SnTiGe2Te2 [No. 99], under uniaxial strain of -1.2% in the [001] direction by HSE => lowest optical phonon at the zone centre (negative if imaginary) 35.13 cm⁻¹
Co2MnNiB2 [No. 42] by r²SCAN => lowest optical phonon at the zone centre (negative if imaginary) 144.1 cm⁻¹
Zn6S2Te3Se [No. 8] by PET-MAD-S 1.6 (machine-learned potential) => lowest optical phonon at the zone centre (negative if imaginary) 44.95 cm⁻¹
Pt2RhAl [P4/mmm] by r²SCAN => lowest optical phonon at the zone centre (negative if imaginary) 94.31 cm⁻¹
PtS [No. 160] by GGA-PBEsol => lowest optical phonon at the zone centre (negative if imaginary) 81.01 cm⁻¹
wolframite-type ScTaO4 by HSE => lowest optical phonon at the zone centre (negative if imaginary) 118.0 cm⁻¹
ScNaSSe [No. 160] by PET-MAD-S 1.6 (machine-learned potential) => lowest optical phonon at the zone centre (negative if imaginary) 97.39 cm⁻¹
ordered In0.5Ga0.5N [No. 156] by GGA-PBEsol => lowest optical phonon at the zone centre (negative if imaginary) 104.5 cm⁻¹, mean lattice thermal conductivity at 300 K 80.15 W/(m K), lattice thermal conductivity across the c axis at 300 K 86.70 W/(m K), lattice thermal conductivity along the c axis at 300 K 67.06 W/(m K), mean lattice thermal conductivity at 300 K with a single isotope of each element 83.92 W/(m K)
orthorhombic Cu2GeSe3, (010) biaxial strain, ε = +0.5% by PET-OMat-S (machine-learned potential) => lowest optical phonon at the zone centre (negative if imaginary) 53.33 cm⁻¹
MnNi3Ga2 [No. 164], (0001) biaxial strain, ε = -0.75% by SevenNet-0 (machine-learned potential) => lowest optical phonon at the zone centre (negative if imaginary) 80.26 cm⁻¹
SnCl4 [No. 215] by r2SCAN+D3(BJ) => lowest optical phonon at the zone centre (negative if imaginary) 82.69 cm⁻¹
Ta3Ru4Cu [No. 47], under uniaxial strain of +4.5% in the [001] direction by HSE => lowest optical phonon at the zone centre (negative if imaginary) 83.69 cm⁻¹